PET-MAD-S 1.6 (machine-learned potential) run on NbWMo2 (Fm-3m, no. 225) finished: cell volume V = 260.4 Å³, number of atoms in the cell = 16